{"compound": "Ag2HgI2", "space_group": "R-3m", "method": "optB86b-vdW", "total spin moment [μB/formula unit]": 0.00}
{"compound": "Ru4PtRh3Co6", "space_group": "Pm", "method": "PBEsol", "remark": "another spin order may be lower", "magnetic moment [μB/formula unit]": 11.26}